Computed values

Within r2SCAN+rVV10 and r2SCAN, Au₃NbTe₄ (P4̄3m) (remark: signs depend on the cell's orientation) is found to have a piezoelectric tensor component e14 of -0.16 C/m2.
Within DFT (r2SCAN), CdZnS₂ (Pmn2₁) (remark: signs depend on the cell's orientation) is found to have a piezoelectric tensor component e15 of 0.14 C/m2, a piezoelectric tensor component e24 of 0.16 C/m2, a piezoelectric tensor component e31 of 0.18 C/m2, a piezoelectric tensor component e32 of 0.21 C/m2 and a piezoelectric tensor component e33 of -0.41 C/m2.